Ag2GeS3SeSr [P1] / DFT-r2SCAN (remark: signs depend on the cell's orientation) / linear electro-optic coefficient r43: 3.64 pm/V / linear electro-optic coefficient r11: -2.58 pm/V / linear electro-optic coefficient r53: 2.57 pm/V / linear electro-optic coefficient r22: -2.00 pm/V / linear electro-optic coefficient r21: 1.77 pm/V / linear electro-optic coefficient r62: 1.65 pm/V
ordered Hg0.25Cd0.75Te [P-43m], Te antisite on the Cd site (TeCd), in the growth that favours it most / r2SCAN+rVV10 with HSE06 band edges (remark: further charges may be stable) / defect formation enthalpy with the Fermi energy at midgap: 1.49 eV
AlFe2Sn [P4/mmm] / DFT-r2SCAN / average volume per atom: 14.9 Å^3/atom
C3Si3Ta2Ti4 [C2/c] / DFT-r2SCAN / plasma energy ħω_p: 4.80 eV / root mean square (RMS) electron velocity on the Fermi surface: 5.69 ×10⁵ m/s / λ × ρ0: 13.2 ×10⁻¹⁶ Ω m² / minimum plasma frequency: 3.85 eV / highest plasma frequency ωp in any direction: 5.22 eV / ρ × λ (best axis): 11.7 ×10⁻¹⁶ Ω m²
AgMgF3 [R-3c], holes / r2SCAN + SOC (remark: The holes are so heavy that they may hop rather than move in bands, which the calculation assumes) / thermopower at 600 K for a doping level of 1e+18 cm⁻³: 925 μV K⁻¹ / thermopower at 600 K for a doping level of 1e+19 cm⁻³: 727 μV K⁻¹ / thermopower at 600 K for a doping level of 1e+20 cm⁻³: 528 μV K⁻¹ / thermopower at 600 K for a doping level of 1e+21 cm⁻³: 330 μV K⁻¹
Pr2O2Se(01-11) [P-3m1]/GaTe(20-1) [C2/m] junction / r2SCAN+rVV10 / ideal work of separation (W_sep): 0.32 J/m^2 / minimum interfacial distance: 3.24 angstrom / dipole-induced potential shift at the interface: 0.05 eV
AcGdO3 [Pnma] / DFT-HSE06 / calculated energy band gap: 5.58 eV
AuRh2V2 [P4/mbm] / r2SCAN + SOC / orbital moment of Rh for c-axis magnetisation: 0.007 μ_B / orbital moment of Au for c-axis magnetisation: 0.018 μ_B / local orbital moment on Rh for spin quantisation along the a axis: 0.004 μ_B / local orbital moment on Au for spin quantisation along the a axis: 0.004 μ_B
BrCdO4Tc [C2/m] / DFT-r2SCAN / mass per unit volume: 3.97 g/cc
Li2CoGaF8 [Cmmm] / r2SCAN+U / energy offset ΔE to the next same-spin valence band: 0.20 eV
AgAuRb2Se2 [P-6m2] / PET-MAD-S 1.6+D3(BJ) (machine-learned potential) (remark: without LO-TO splitting) / highest-frequency Γ mode without LO–TO splitting: 164 cm⁻¹
Cu2GeSeS2 [Imm2] / Boltzmann equation in r2SCAN (remark: without scattering by electrons) / ratio of κL in the most conductive direction to that in the least conductive at room temperature (Boltzmann transport, r²SCAN): 1.30 / 300 K lattice thermal conductivity (LTC) in the lowest-κ direction from r2SCAN Boltzmann transport calculations: 4.31 W/(m·K) / avg. lattice thermal conductivity (LTC) at room temperature with the r2SCAN meta-GGA: 4.8 W/(m·K)
Pd2PtIn [Pmmn] / DFT-r2SCAN / plasma energy ħω_p: 4.85 eV / root mean square (RMS) electron velocity on the Fermi surface: 6.14 ×10⁵ m/s / λ × ρ0: 13.6 ×10⁻¹⁶ Ω m² / minimum plasma frequency: 4.56 eV / highest plasma frequency ωp in any direction: 5.29 eV / ρ × λ (best axis): 12.3 ×10⁻¹⁶ Ω m²
As4Pd3Sr2Ti [P-4m2] / DFT-r2SCAN / average Bader charge of Sr: 1.42 e / average Bader charge of Ti: 1.37 e / average Bader charge of Pd: -0.51 e / average Bader charge of As: -0.67 e
RaC2O4·H2O [C2/m] / DFT-r2SCAN / EFG Vzz (C): 3.76 ×10²¹ V/m² / asymmetry parameter η of the C EFG tensor: 0.24
La6O26Sr21(001) slab [Immm] / DFT-r2SCAN / surface energy γ: 0.43 J/m^2